AlK$_{2}$F$_{5}$ (#123) | HSE06 | volume of the conventional unit cell (8 atoms): 132.9 Å³
CuCs$_{4}$Cl$_{5}$ (#38) | r²SCAN+rVV10 | volume of the conventional unit cell (40 atoms): 1271 Å³ | volume per atom: 31.77 Å³
Ge$_{2}$Sc$_{2}$Se$_{2}$Te$_{3}$ (#8) | PBEsol | volume of the conventional unit cell (18 atoms): 465.7 Å³ | volume per atom: 25.87 Å³
SrCaPb2Te4 (P2/m) | HSE06 | volume of the conventional unit cell: 280.6 Å³ | number of atoms in the cell: 8
Ca3N (R-3c) | r2SCAN | volume of the conventional unit cell (hexagonal axes): 632.2 Å³ | number of atoms in the cell: 24 | volume per atom: 26.34 Å³
TaZn$_{4}$PN$_{6}$ (#8) | MACE-MPA-0 (machine-learned potential) | volume of the conventional unit cell: 286.2 Å³ | number of formula units Z: 2
Ru$_{3}$VNb$_{2}$Si$_{3}$ (#38) | PBEsol | volume of the conventional unit cell (18 atoms): 253.6 Å³
Ti$_{2}$WTa$_{2}$C$_{5}$ (#156) | r2SCAN | volume of the conventional unit cell: 109.7 Å³ | number of atoms in the cell: 10
Al$_{4}$GaAs$_{4}$Sb (#44) | HSE06 | volume of the conventional unit cell: 480.3 Å³ | number of formula units Z: 2
MoZr$_{2}$Ge$_{2}$ (#127) | r2SCAN | volume of the conventional unit cell (Z = 2): 178.6 Å³ | volume per atom: 17.86 Å³
V2Os (P-3m1) | PET-OMat-S (machine-learned potential) | volume of the conventional unit cell (6 atoms): 81.50 Å³
diamond cubic Si (#227) | MS2 | volume of the conventional unit cell: 160.7 Å³ | number of atoms in the cell: 8
MgF$_{2}$ (#205) | PET-OMat-S+D3(BJ) (machine-learned potential) | volume of the conventional unit cell: 122.9 Å³ | number of formula units Z: 4
NiRhMg$_{4}$ (#97) | HSE06 | volume of the conventional unit cell: 212.5 Å³ | number of formula units Z: 2
ZnIn8 (I4/mmm) | r2SCAN | volume of the conventional unit cell: 450.5 Å³ | number of atoms in the cell: 18
AlB2-type VB$_{2}$ | r2SCAN | volume of the conventional unit cell (Z = 1): 23.31 Å³
Be24C9N4 (I4/mmm) | r2SCAN | volume of the conventional unit cell (74 atoms): 541.7 Å³ | volume per atom: 7.320 Å³
SnAg$_{4}$Ge (#1) | HSEsol | volume of the conventional unit cell: 108.6 Å³ | number of formula units Z: 1
Ag$_{4}$Y$_{3}$LaTe$_{8}$ (#1) | HSE06 | volume of the conventional unit cell (Z = 1): 493.0 Å³
GaHfGe (#63) | r2SCAN | volume of the conventional unit cell (Z = 4): 211.8 Å³
CuLa$_{2}$KSe$_{4}$ (#63) | r²SCAN+rVV10 | volume of the conventional unit cell: 910.7 Å³ | number of atoms in the cell: 32
ordered Nb$_{0.5}$Ta$_{0.5}$ (#65) | PET-MAD-S 1.6 (machine-learned potential) | volume of the conventional unit cell (4 atoms): 72.94 Å³
Li2TlI2Cl (I-42m) | PBEsol | volume of the conventional unit cell (24 atoms): 709.7 Å³
RuAlSc$_{2}$ (#123) | PET-OMat-S (machine-learned potential) | volume of the conventional unit cell (4 atoms): 71.40 Å³
AlMo$_{2}$Ti$_{3}$ (#123) | optB88-vdW | volume of the conventional unit cell: 97.01 Å³ | number of atoms in the cell: 6
Sn$_{3}$Si (#186) | GFN1-xTB (tight binding) | volume of the conventional unit cell: 245.1 Å³ | number of formula units Z: 2
CrZnO$_{3}$ (#148) | GAM | volume of the conventional unit cell (hexagonal axes, Z = 6): 316.4 Å³
Ta6NiGe2 (P-62m) | PET-OMat-S (machine-learned potential) | volume of the conventional unit cell: 150.4 Å³ | number of atoms in the cell: 9
FeYOSe$_{2}$ (#12) | HISS (remark: doubtful: the cell isn't fully relaxed) | volume of the conventional unit cell (Z = 4): 335.7 Å³ | volume per atom: 16.78 Å³
Zn$_{5}$Sr (#191) | MACE-MPA-0 (machine-learned potential) | volume of the conventional unit cell: 114.2 Å³ | number of formula units Z: 1
AgBaPO$_{4}$ (#112) | PBEsol | volume of the conventional unit cell (14 atoms): 269.4 Å³ | volume per atom: 19.24 Å³
Sc$_{2}$CaO$_{4}$ (#11) | rigid-ion Morse (force field) | volume of the conventional unit cell: 183.5 Å³ | number of atoms in the cell: 14 | volume per atom: 13.11 Å³